Computed values

* hydrogenated amorphous silicon, with 10% H, V_H center, mean over sites: HSE06 (remark: this method failed its lab check in oxides; a learned potential made the glass; the carrier often lies away from the defect) (+/-) thermodynamic transition level above the valence band edge 0.63 eV, (+/-) thermodynamic transition level below the conduction band edge 0.84 eV
* sinoite (Si2N2O), V_Si–F_O: r2SCAN (remark: F_O–v_Si(-3) may not be converged) (2-/3-) thermodynamic transition level above the valence band edge 3.10 eV